Computed values

Within rev-vdW-DF2, InGa₅Te₃Se₃ [Cm] is found to have a hole effective mass m_h* harmonically averaged over directions of 0.278 m0.
Sr₂Pd₄AuBi₃ [P4̄m2] was studied in r2SCAN+rVV10, where its absorption cross section per unit volume of a small sphere in water from 400 to 700 nm equals 26 μm²/μm³ and its absorption cross section per unit volume of a small sphere in water from 700 to 1350 nm equals 8.5 μm²/μm³.